Simulation summary

Task: estimate the r²SCAN+U result for YCr(BO3)2 in No. 148 (remark: without scattering by spins).
Answer: lattice thermal conductivity along a at 300 K by the Boltzmann equation in r2SCAN+U 12.95 W/(m K), lattice thermal conductivity along b at 300 K by the Boltzmann equation in r2SCAN+U 12.95 W/(m K), lattice thermal conductivity along c at 300 K by the Boltzmann equation in r2SCAN+U 10.68 W/(m K), lattice thermal conductivity in its best direction at 300 K by the Boltzmann equation in r2SCAN+U 12.95 W/(m K) and mean lattice thermal conductivity with one isotope of each element at 300 K by the Boltzmann equation in r2SCAN+U 12.30 W/(m K)

Task: estimate the r²SCAN+U result for NiAu2GeO4 in No. 10 (remark: without scattering by spins).
Answer: lattice thermal conductivity along a at 300 K by the Boltzmann equation in r2SCAN+U 14.72 W/(m K), lattice thermal conductivity along b at 300 K by the Boltzmann equation in r2SCAN+U 18.87 W/(m K), lattice thermal conductivity along c at 300 K by the Boltzmann equation in r2SCAN+U 22.94 W/(m K), lattice thermal conductivity in its best direction at 300 K by the Boltzmann equation in r2SCAN+U 23.90 W/(m K) and mean lattice thermal conductivity with one isotope of each element at 300 K by the Boltzmann equation in r2SCAN+U 19.45 W/(m K)

Q: What does r²SCAN+U give for NiSnO3 in No. 148 (remark: without scattering by spins)?
A: The lattice thermal conductivity along a at 300 K by the Boltzmann equation in r2SCAN+U is 13.69 W/(m K), the lattice thermal conductivity along b at 300 K by the Boltzmann equation in r2SCAN+U is 13.69 W/(m K), the lattice thermal conductivity along c at 300 K by the Boltzmann equation in r2SCAN+U is 14.58 W/(m K), the lattice thermal conductivity in its best direction at 300 K by the Boltzmann equation in r2SCAN+U is 14.58 W/(m K) and the mean lattice thermal conductivity with one isotope of each element at 300 K by the Boltzmann equation in r2SCAN+U is 14.27 W/(m K).